| crystal | symmetry | theory | result |
|---|---|---|---|
| Hf6Co2Ir | Immm | r2SCAN | E above hull 55 meV per atom; cohesion energy 6.48 eV atom⁻¹; D(E_F) 0.76 per eV per atom; γ_bare 16.02 mJ/(mol K²); crystallographic density D_x 13.91 g/cc; ΔH_f (incl. SOC) -0.411 eV atom⁻¹ |
| Cs₂KVF₆ | R3̄m | r²SCAN+U | C_V,m at 50 K 81 J/(mol K); C_V,m at 100 K 144 J/(mol K); C_V,m at 200 K 202 J/(mol K); C_V,m at 298 K 224 J/(mol K); C_V,m at 600 K 242 J/(mol K); C_V,m at 1000 K 247 J/(mol K) |
| CdSiN₂ | Pna2₁ | r2SCAN | C_V,m at 50 K 11.6 J/(mol K); C_V,m at 100 K 26.0 J/(mol K); C_V,m at 200 K 49.2 J/(mol K); C_V,m at 298 K 66.0 J/(mol K); C_V,m at 600 K 87.6 J/(mol K); C_V,m at 1000 K 94.8 J/(mol K) |
| LuZnPO | R-3m | r2SCAN | S_vib(50 K) 10.4 J/(mol K); S_vib(100 K) 34.4 J/(mol K); S_vib(200 K) 77.6 J/(mol K); S_vib(298 K) 110.4 J/(mol K); S_vib(600 K) 175.2 J/(mol K); S_vib(1000 K) 224.8 J/(mol K) |